NiTa5W4 (space group P4/mmm, no. 123) was studied in HSE06, where its formation energy equals -0.08 eV/atom. Within r2SCAN+rVV10, Ca4Mg3Al5 (space group P63/mmc) is found to have a formation energy of -0.26 eV/atom. Within r2SCAN, C4Hf3W (space group R-3m, no. 166) is found to have a formation energy of -0.79 eV/atom. Within r2SCAN+rVV10, Br2CaIK (space group Cmcm, no. 63) is found to have a formation energy of -2.05 eV/atom. Within r2SCAN, FeGaMn2 (space group Fm-3m, no. 225) is found to have a formation energy of -0.09 eV/atom. Within r2SCAN, AcBa2NpO6 (space group P21/c, no. 14) is found to have a formation energy of -3.35 eV/atom. La2PaS10Th6 (space group C2/m, no. 12) was studied in r2SCAN, where its formation energy equals -2.10 eV/atom. CaGe2Rh2 (space group I4/mmm, no. 139) was studied in r2SCAN, where its formation energy equals -0.87 eV/atom. F2S3SnSr2 (space group Pnma, no. 62) was studied in HSE06+D3, where its formation energy equals -2.42 eV/atom. Within r2SCAN+rVV10, Ac3Si2S8I (space group C2/c) is found to have a formation energy of -1.85 eV/atom. Within r2SCAN+rVV10, Cl4I2Rb2Th (space group I4/mmm, no. 139) is found to have a formation energy of -2.16 eV/atom. Within r2SCAN+rVV10, Br2Ce2Si (space group R-3m, no. 166) is found to have a formation energy of -1.51 eV/atom.